{"compound": "orthorhombic Fe1 Rb1 S2", "space_group": "Immm", "system": "(010) surface, S-terminated, with Rb2Fe2S2 beneath", "method": "r2SCAN+rVV10", "moment within spheres of topmost atoms (Fe) [μB]": 3.19}
{"compound": "tetragonal Ba3 S4 Sr1", "space_group": "P4/mmm", "system": "(001) surface, BaS-terminated, with SrS beneath, from the bulk band edges", "method": "HSE06 hybrid DFT", "surface ionization energy [eV]": 4.72}